{"formula": "Ti2CaBaO6", "sg": "No. 38", "case": "+3% biaxial strain in the (010) plane", "xc": "PBEsol", "remark": "doubtful", "hole effective mass m_h* harmonically averaged over directions [m₀]": 1.509}
{"formula": "LiKCsSb", "sg": "No. 11", "xc": "AM05", "remark": "doubtful", "hole effective mass m_h* harmonically averaged over directions [m₀]": 1.779}